First-principles data

PBEsol, quasi-harmonic to first order, at constant pressure gives tetragonal PrPaB4C4 [P4/m, No. 83] an isobaric heat capacity C_p at 300 K (PBEsol) of 150 J/(mol K).
GGA-PBEsol predicts that tetragonal NbVFe2Sb2 [P-4m2, No. 115] has a directionally averaged linear coefficient of thermal expansion (CTE) at 300 K of 7.050 10⁻⁶/K, a thermodynamic Grüneisen parameter γ_th at 300 K of 1.656, a C_p(300 K) of 137.64 J/(mol K) and an entropy (298.15 K) of 164.76 J/(mol K).
PET-MAD, harmonic (on a structure that the potential relaxed and DFT didn't) gives tetragonal CaGa2Al2 [I4/mmm, No. 139] (element: Ca) a first phononic band gap edge ratio from a machine-learned interatomic potential (upper/lower, 1 when there is no gap) of 1, an E_ZP (ML potential) of 34.3 meV per atom, a MLIP vibrational entropy S_vib at 298 K of 157.0 J/(mol K), a harmonic phonon heat capacity at 298 K calculated with a machine-learned potential of 115.5 J/(mol K), a MLIP-predicted mean calcium phonon frequency of 142 1/cm and a one-dimensional root-mean-square displacement of calcium at 298 K (MLIP) of 0.108 Å.
PET-OMat, harmonic (on a structure that the potential relaxed and DFT didn't) gives Fe(OH)3 [P63] a first phononic band gap edge ratio from a machine-learned interatomic potential (upper/lower, 1 when there is no gap) of 1.02, an E_ZP (ML potential) of 167.9 meV per atom, a MLIP vibrational entropy S_vib at 298 K of 88.2 J/(mol K) and a harmonic phonon heat capacity at 298 K calculated with a machine-learned potential of 98.0 J/(mol K). Experimentally, Fe(OH)3 (phase not stated) has a standard entropy of 105 J/(mol K) (precipitated) and a heat capacity of 101.5 J/(mol K) (298 K).